Calculated properties

Calculations on a Ge antisite on the S site in monoclinic Cu<sub>2</sub>GeS<sub>3</sub> (4a site at (0.38, 0.08, 0.13)) with HSE06 (remark: further charges may be stable) yield a transition level above valence band (0/-1) of 0.49 eV and a transition level below conduction band (0/-1) of 0.70 eV.